| Compound | Space group | System | Method | Remark | Result |
|---|---|---|---|---|---|
| Cs2HgSiTe4 | I-42m | - | r2SCAN+rVV10 | - | formation energy per atom -0.68 eV per atom |
| Ta3W | Immm | - | r2SCAN | - | Ta 5d PDOS per atom integrated over occupied states 4.0; mean energy of the filled tantalum 5d states measured from the Fermi level -1.95 eV; W 5d PDOS per atom integrated over occupied states 5.0; mean energy of the filled tungsten 5d states measured from the Fermi level -2.00 eV |
| HfMo2Se8 | P-3m1 | - | PBEsol | doubtful: the gap is so narrow that the bands may be inverted | mh* (harmonic average over directions) 0.495 mₑ |
| C7H7Cl2NO2S | P-1 | - | r2SCAN+rVV10 | - | N 2p PDOS per atom integrated over occupied states 3.9; centre of gravity of the occupied N 2p states with respect to the top of the valence band -5.69 eV; S 3p PDOS per atom integrated over occupied states 1.4; centre of gravity of the occupied S 3p states with respect to the top of the valence band -7.44 eV; Cl 3p PDOS per atom integrated over occupied states 5.1; centre of gravity of the occupied Cl 3p states with respect to the top of the valence band -3.36 eV |
| Ca2Pd2As | Immm | - | r2SCAN | - | shear modulus μ 30.7 GPa; Young's modulus E 81.4 GPa; negative ratio of transverse to axial strain 0.33; ρ_calc 5.86 g/cc; bulk modulus −V(∂P/∂V) 75.9 GPa; universal elastic anisotropy index 2.3 |
| ScInO3 | P63/mmc | negative charge carriers (e⁻) | r2SCAN + spin-orbit coupling | - | Seebeck coefficient at 900 K and a carrier concentration of 1e+18 cm⁻³ -492 μV/K; Seebeck coefficient at 900 K and a carrier concentration of 1e+19 cm⁻³ -297 μV/K; Seebeck coefficient at 900 K and a carrier concentration of 1e+20 cm⁻³ -126 μV/K |
| interface between Sn0.8Al0.2O1.9 and 4H-SiC | - | - | dielectric-dependent PBE0 | a learned potential made the glass | computed dielectric film band gap (Eg) 3.454 eV |
| Li4Cr2Si3O10 | C2/c | - | r2SCAN+U | - | formation energy per atom -2.62 eV per atom |